First-principles data

r²SCAN + spin-orbit coupling gives electron carriers in LuGaO3 (No. 194) a thermopower S with 1e+18 carriers/cm³ at room temperature of -354 uV/K, a thermopower S with 1e+19 carriers/cm³ at room temperature of -168 uV/K and a thermopower S with 1e+20 carriers/cm³ at room temperature of -50 uV/K.
HSE06 + spin-orbit coupling gives hole carriers in AgTaS3 (No. 63) a thermopower S with 1e+18 carriers/cm³ at room temperature of 419 uV/K, a thermopower S with 1e+19 carriers/cm³ at room temperature of 227 uV/K and a thermopower S with 1e+20 carriers/cm³ at room temperature of 75 uV/K.
r²SCAN + spin-orbit coupling predicts that holes in NaCuZrS3 (Cmcm) (remark: The undoped crystal's own electrons and holes change the coefficient by 10 μV/K or more up to 10¹⁸ per cm³ at 600 K and up to 10¹⁹ at 900 K, and the second set's often at heavier doping and lower temperature too. Those values hang on the gap, and on giving electrons and holes the same relaxation time. r2SCAN usually makes a gap too narrow. HSE06 gives these bands a gap of 1.40 eV) has a thermopower S with 1e+18 carriers/cm³ at room temperature of 546 uV/K, a thermopower S with 1e+19 carriers/cm³ at room temperature of 348 uV/K, a thermopower S with 1e+20 carriers/cm³ at room temperature of 155 uV/K and a thermopower S with 1e+21 carriers/cm³ at room temperature of 33 uV/K.
HSE06 + spin-orbit coupling predicts that holes in YBiSe3 (P21/m) has a thermopower S with 1e+18 carriers/cm³ at room temperature of 463 uV/K, a thermopower S with 1e+19 carriers/cm³ at room temperature of 267 uV/K, a thermopower S with 1e+20 carriers/cm³ at room temperature of 95 uV/K and a thermopower S with 1e+21 carriers/cm³ at room temperature of 28 uV/K.
r²SCAN + spin-orbit coupling predicts that hole carriers in Ba2Lu2O5 (No. 46) has a thermopower S with 1e+18 carriers/cm³ at room temperature of 576 uV/K, a thermopower S with 1e+19 carriers/cm³ at room temperature of 378 uV/K, a thermopower S with 1e+20 carriers/cm³ at room temperature of 185 uV/K and a thermopower S with 1e+21 carriers/cm³ at room temperature of 72 uV/K.
r²SCAN + spin-orbit coupling predicts that electron carriers in AgInGa4Te8 (No. 5) (remark: The undoped crystal's own electrons and holes change the coefficient by 10 μV/K or more up to 10¹⁸ per cm³ at 600 K and up to 10¹⁹ at 900 K, and the second set's often at heavier doping and lower temperature too. Those values hang on the gap, and on giving electrons and holes the same relaxation time. r2SCAN usually makes a gap too narrow. HSE06 gives these bands a gap of 0.75 eV) has a thermopower S with 1e+18 carriers/cm³ at room temperature of -315 uV/K, a thermopower S with 1e+19 carriers/cm³ at room temperature of -154 uV/K and a thermopower S with 1e+20 carriers/cm³ at room temperature of -51 uV/K.
r²SCAN + spin-orbit coupling predicts that electron carriers in AgAlTeS (No. 24) has a thermopower S with 1e+18 carriers/cm³ at room temperature of -305 uV/K, a thermopower S with 1e+19 carriers/cm³ at room temperature of -130 uV/K and a thermopower S with 1e+20 carriers/cm³ at room temperature of -36 uV/K.
HSE06 + spin-orbit coupling gives hole carriers in inverse perovskite Sr3GeO (No. 62) a thermopower S with 1e+18 carriers/cm³ at room temperature of 383 uV/K, a thermopower S with 1e+19 carriers/cm³ at room temperature of 203 uV/K and a thermopower S with 1e+20 carriers/cm³ at room temperature of 88 uV/K.